Bi2Ge2Se5 (P-3m1); HSE06 + spin-orbit coupling; thermoelectric power of the undoped crystal parallel to the a axis at 300 K: -83 μV K⁻¹; undoped thermopower at 300 K with ∇T along c: 389 μV K⁻¹; undoped thermopower at 600 K with ∇T along c: 429 μV K⁻¹; undoped thermopower at 900 K with ∇T along c: 379 μV K⁻¹
Bi3AsS6 (No. 11); r2SCAN + spin-orbit coupling (remark: The undoped crystal's own electrons and holes change the coefficient by 10 μV/K or more up to 10¹⁸ per cm³ at 600 K and up to 10²⁰ at 900 K, and the second set's often at heavier doping and lower temperature too. Those values, of which some even have their sign reversed, hang on the gap, and on giving electrons and holes the same relaxation time. r2SCAN usually makes a gap too narrow. HSE06 gives these bands a gap of 0.95 eV); Seebeck coefficient S of the undoped material in its most conductive direction at 600 K: -433 μV K⁻¹; Seebeck coefficient S of the undoped material in its most conductive direction at 900 K: -294 μV K⁻¹; intrinsic Seebeck coefficient along the second most conductive axis at 600 K: -184 μV K⁻¹; intrinsic Seebeck coefficient along the second most conductive axis at 900 K: -103 μV K⁻¹; 600 K undoped thermopower along the axis of third-highest σ: 24 μV K⁻¹; 900 K undoped thermopower along the axis of third-highest σ: 67 μV K⁻¹
Mo2TiSe4S2 (No. 156); HSE06 + spin-orbit coupling; Seebeck coefficient S of the undoped material at 300 K: -21 μV K⁻¹; Seebeck coefficient S of the undoped material at 900 K: 31 μV K⁻¹
Ag2BaSiTe2Se2 (No. 5); r2SCAN + spin-orbit coupling (remark: The undoped crystal's own electrons and holes change the coefficient by 10 μV/K or more up to 10¹⁸ per cm³ at 600 K and up to 10¹⁹ at 900 K, and the second set's often at heavier doping and lower temperature too. Those values hang on the gap, and on giving electrons and holes the same relaxation time. r2SCAN usually makes a gap too narrow. HSE06 gives these bands a gap of 0.93 eV); Seebeck coefficient S of the undoped material in its most conductive direction at 300 K: 308 μV K⁻¹; Seebeck coefficient S of the undoped material in its most conductive direction at 600 K: 172 μV K⁻¹; Seebeck coefficient S of the undoped material in its most conductive direction at 900 K: 124 μV K⁻¹; intrinsic Seebeck coefficient along the second most conductive axis at 300 K: -244 μV K⁻¹; intrinsic Seebeck coefficient along the second most conductive axis at 600 K: -146 μV K⁻¹; intrinsic Seebeck coefficient along the second most conductive axis at 900 K: -105 μV K⁻¹